Q: What does r²SCAN+rVV10 give for cubic ZnS (110) on top of marcasite-type OsSb2 (110)?
A: The work of separation W_sep is 0.579 J m-2, the shortest nearest-neighbor distance across the interface is 2.62 Å and the interfacial dipole is 0.439 eV.

Q: What does r²SCAN+rVV10 give for Fm-3m Ca(111) on P63/mmc SrIn2P2(0001) (remark: this method failed a lab check: work of separation)?
A: The work of separation W_sep is 2.39 J m-2.